Task: estimate the r2SCAN result for Ag4Au4Ga (I4/mmm, #139).
Answer: ρλ figure of merit along the worst transport axis 12.2 ×10⁻¹⁶ Ω m²

Q: What does r2SCAN give for SrYPt2 (Pmn2_1, #31)?
A: The ρλ figure of merit along the worst transport axis is 29.4 ×10⁻¹⁶ Ω m².

Task: estimate the r2SCAN result for Zn2GaAl9 (P4/mmm, #123).
Answer: ρλ figure of merit along the worst transport axis 7.03 ×10⁻¹⁶ Ω m²

Q: What does r2SCAN give for Ba2PtZn6Al (R-3m, #166)?
A: The ρλ figure of merit along the worst transport axis is 27.0 ×10⁻¹⁶ Ω m².

Task: estimate the r2SCAN result for IrInGe (P4/nmm, #129).
Answer: ρλ figure of merit along the worst transport axis 13.8 ×10⁻¹⁶ Ω m²

Task: estimate the r2SCAN+rVV10 result for TlCuSnTe3 (P2_1/m, #11).
Answer: ρλ figure of merit along the worst transport axis 75.0 ×10⁻¹⁶ Ω m²

Q: What does r2SCAN give for Sr2YPt9 (R-3m, #166)?
A: The ρλ figure of merit along the worst transport axis is 29.4 ×10⁻¹⁶ Ω m².

Task: estimate the r2SCAN result for Y7Pt2S2 (Imm2, #44).
Answer: ρλ figure of merit along the worst transport axis 101 ×10⁻¹⁶ Ω m²

Task: estimate the r2SCAN result for Tb2Ni2Zn (Immm).
Answer: ρλ figure of merit along the worst transport axis 22.0 ×10⁻¹⁶ Ω m²

Task: estimate the r2SCAN result for ScHfB4 (Immm, #71).
Answer: ρλ figure of merit along the worst transport axis 14.8 ×10⁻¹⁶ Ω m²

Q: What does r2SCAN give for Mg5In4 (I4/mmm, #139)?
A: The ρλ figure of merit along the worst transport axis is 11.1 ×10⁻¹⁶ Ω m².

Q: What does r2SCAN give for ZrTi2NiPd3As4 (Pm, #6)?
A: The ρλ figure of merit along the worst transport axis is 212 ×10⁻¹⁶ Ω m².